First-principles data

* AlCaSiH (space group P3m1, #156): r²SCAN shifted to the HSE06 gap no(589 nm) 4.58, refractive index for 589 nm light polarised parallel to the c-axis 4.11